Compound	Method	Remark	Result
WC(10$\bar{1}$0) on SrHfO$_{3}$(010)	r2SCAN+rVV10	this method failed a lab check: work of separation	work of separation 1.48 J/m²
Li$_{3}$Sb(110) on NaI(100), fit 2	r2SCAN+rVV10	-	work of separation 0.429 J/m²; shortest distance across 2.93 Å; interface dipole 1.28 eV